Compound & Symmetry & Method & Calculated energy band gap [eV] \\
\hline
K₃AlF₆ & I4/mmm & GW (G0W0@HSE06) & 10.10 \\